Computed values

Ga₂SiTe (I4̄2d)
functional: r2SCAN+rVV10
net moment: 0.00 μB/formula unit

Mn₂Pb₄O₇ (Cmce)
functional: PBE+U
remark: another spin order may be lower
net moment: 8.00 μB/formula unit

Ca2AgCoN2 (Pmmm)
functional: r2SCAN
net moment: 0.00 μB/formula unit

Hg₃Tl₂S₄ (Ibam)
functional: r2SCAN+rVV10
net moment: 0.00 μB/formula unit

La3IrSi2 (Pnma)
functional: r2SCAN
net moment: 0.00 μB/formula unit

VEuNd₂Se₆ (Pnn2)
functional: r2SCAN
remark: 4f moments left out; the magnetic order is undecided
net moment: 4.21 μB/formula unit

CrRhO3 (R3c)
functional: HSE06
net moment: 3.0 μB/formula unit

Ba8Sr23IrO32 (Pmmm)
functional: PBE0
remark: the magnetic order is undecided
net moment: 3.00 μB/formula unit